Simulation summary

monoclinic Cu1 O5 Ti2(510) surface (C2/c), outermost layer 3 O (out of Ti2O4), subsurface 2 Cu, O, Ti2O2 (out of Ti2O4) and Ti2O4, from the bulk band edges by HSE06 => E_vac − E_VBM 7.92 eV
trigonal Ag2 Cu2 La1 Mg1 (P-3m1), constrained to the MgLaAg2Zn2 lattice by PET-MAD-S 1.6 (machine-learned potential) (remark: without LO-TO splitting) => highest Γ-point phonon frequency 197 1/cm